{"formula": "tetragonal GaLaNiZn2", "sg": "P4/mmm, #123", "xc": "DFT (r2SCAN)", "energy above the ground-state hull [meV atom⁻¹]": 91, "cohesive energy [eV per atom]": 3.27, "DOS at the Fermi level [per eV per atom]": 0.25, "γ_band [mJ/(mol K²)]": 3.00, "crystal density [g/cm^3]": 6.90}
{"formula": "orthorhombic Al5IrPdSr", "sg": "Imm2, #44", "xc": "DFT (r2SCAN)", "energy above the ground-state hull [meV atom⁻¹]": 27, "cohesive energy [eV per atom]": 4.57, "DOS at the Fermi level [per eV per atom]": 0.40, "γ_band [mJ/(mol K²)]": 7.60, "crystal density [g/cm^3]": 5.72, "formation energy with SOC [eV per atom]": -0.694}
{"formula": "monoclinic B2KO6Sb", "sg": "Cc, #9", "xc": "DFT (r2SCAN)", "vibrational entropy at 50 K [J/(mol K)]": 13, "vibrational entropy at 100 K [J/(mol K)]": 47, "vibrational entropy at 200 K [J/(mol K)]": 114, "vibrational entropy at 298 K [J/(mol K)]": 170, "vibrational entropy at 600 K [J/(mol K)]": 300, "vibrational entropy at 1000 K [J/(mol K)]": 413}
{"formula": "La3CuN", "sg": "P4/mbm", "xc": "r²SCAN+rVV10", "energy above the ground-state hull [meV atom⁻¹]": 75, "cohesive energy [eV per atom]": 4.97, "DOS at the Fermi level [per eV per atom]": 0.70, "γ_band [mJ/(mol K²)]": 8.30, "crystal density [g/cm^3]": 6.66}
{"formula": "cubic Bi2Pt", "sg": "Fm-3m, #225", "lab value": "Bi2Pt (α): linear thermal expansion coefficient = 11 10⁻⁶/K (293 K)", "xc": "DFT (PBEsol)", "lowest optical phonon frequency at Γ (imaginary shown as negative) [cm^-1]": 101.7, "orientation-averaged linear thermal expansion coefficient α_L(300 K) [10⁻⁶/K]": 11.76, "macroscopic Grüneisen parameter at room temperature": 2.153, "C_p(300 K) [J/(mol K)]": 76.20, "entropy at 298.15 K [J/(mol K)]": 147.27}
{"formula": "MoAs2S", "sg": "C2/m", "xc": "DFT (r2SCAN)", "energy above the ground-state hull [meV atom⁻¹]": 62, "cohesive energy [eV per atom]": 3.99, "DOS at the Fermi level [per eV per atom]": 0.18, "γ_band [mJ/(mol K²)]": 1.72, "crystal density [g/cm^3]": 5.73}
{"formula": "tetragonal In11Mg", "sg": "P4/mmm, #123", "xc": "DFT (r2SCAN)", "cohesive energy [eV per atom]": 2.36, "DOS at the Fermi level [per eV per atom]": 0.41, "γ_band [mJ/(mol K²)]": 11.6, "crystal density [g/cm^3]": 6.95}
{"formula": "triclinic BaF12Ta2", "sg": "P1, #1", "xc": "DFT (r2SCAN)", "heat capacity at constant volume (50 K) [J/(mol K)]": 98, "heat capacity at constant volume (100 K) [J/(mol K)]": 172, "heat capacity at constant volume (200 K) [J/(mol K)]": 262, "heat capacity at constant volume (298 K) [J/(mol K)]": 308, "heat capacity at constant volume (600 K) [J/(mol K)]": 354, "heat capacity at constant volume (1000 K) [J/(mol K)]": 366}
{"formula": "monoclinic PtSi3Y", "sg": "P2/m, #10", "xc": "DFT (r2SCAN)", "energy above the ground-state hull [meV atom⁻¹]": 21, "cohesive energy [eV per atom]": 5.58, "DOS at the Fermi level [per eV per atom]": 0.20, "γ_band [mJ/(mol K²)]": 2.40, "crystal density [g/cm^3]": 6.82, "formation energy with SOC [eV per atom]": -0.814}
{"formula": "chalcopyrite CuAlSe2", "sg": "I-42d", "xc": "DFT (PBEsol)", "orientation-averaged linear thermal expansion coefficient α_L(300 K) [10⁻⁶/K]": 6.447, "macroscopic Grüneisen parameter at room temperature": 0.788, "C_p(300 K) [J/(mol K)]": 92.20, "entropy at 298.15 K [J/(mol K)]": 134.20}
{"formula": "Sc3InO", "sg": "Cmcm", "xc": "DFT (r2SCAN)", "energy above the ground-state hull [meV atom⁻¹]": 71, "cohesive energy [eV per atom]": 5.01, "DOS at the Fermi level [per eV per atom]": 0.38, "γ_band [mJ/(mol K²)]": 4.55, "crystal density [g/cm^3]": 4.71}
{"formula": "NbSnSb", "sg": "Fddd", "xc": "DFT (r2SCAN)", "energy above the ground-state hull [meV atom⁻¹]": 20, "cohesive energy [eV per atom]": 4.30, "DOS at the Fermi level [per eV per atom]": 0.37, "γ_band [mJ/(mol K²)]": 2.64, "crystal density [g/cm^3]": 8.31, "formation energy with SOC [eV per atom]": -0.214}